Simulation summary

| formula | symmetry | method | result |
|---|---|---|---|
| Al$_4$CuNiIr$_2$ | #65 | vdW-DF2 | volume of the unit cell (16 atoms) 223.8 Å³; volume per atom 13.99 Å³ |
| Pt$_3$O$_8$ | #148 | LDA | unit cell volume (hexagonal axes, 33 atoms) 336.1 Å³ |